Crystal	Space group	Method	Result
Au2HgI4	I4_1/a, No. 88	PBE	net magnetic moment 0.00 μB/formula unit
MnCo3B2	Fmm2	LDA	total spin moment 5.66 μB/formula unit
ScPd2LiTe2	I-42d, No. 122	r²SCAN+rVV10	net magnetic moment 0.00 μB per formula unit
CuCo2S4	Fd-3m	r²SCAN+rVV10	total spin moment per formula unit 0.00 μB
Hf6Rh7Al16	Fm-3m	r2SCAN	magnetic moment 0.00 μB per formula unit
KCsTeO3	P-3m1, No. 164	r²SCAN+rVV10	net magnetic moment 0.00 μB per formula unit
nickelous oxide	R-3m, No. 166	PBEsol+U	net magnetic moment 0.00 μB/formula unit
Y2Mg3N4	P63/mmc	r2SCAN	total spin moment 0.00 μB per formula unit